At the r2SCAN, against HSE06's band edges level, hydrogen in an interstitial position (H_i) in ordered Ga0.25Al0.75Sb (Pmn2_1, no. 31) shows a donor level below the CBM of 0.93 eV, an acceptor energy level EA measured from the top of the valence band of 0.41 eV, a deepest defect level measured from the nearest band edge of 0.41 eV and an E_f(H_i⁺, EF = E_VBM) of 1.53 eV.